Formula  Space group  Functional  Mean Bader charge (Nb) [e]  Mean Bader charge (Ir) [e]
orthorhombic IrNb  Pmma  r2SCAN  1.24  -1.24